With r2SCAN+rVV10, we obtain for CuAu2InTe4 in I-42m, tetragonal an unscreened Drude plasma energy of 3.57 eV, a minimum unscreened ħω_p over polarizations of 3.39 eV, a first (lowest) plasmon energy of 1.71 eV, a width of the transparency window above the plasmon of 0.00 eV, a solar absorptance of an opaque sample of 58 % and a VLT (10 nm film) of 63 %.